Computed values

Task: estimate the r²SCAN result for CrPd₅Zn₂ (Pbam, orthorhombic).
Answer: E_form -0.34 eV per atom

Q: What does rev-vdW-DF2 give for TiRuPtAl (I-4m2, tetragonal) (remark: doubtful: it includes the strain energy of another functional's geometry)?
A: The E_form is -0.89 eV per atom.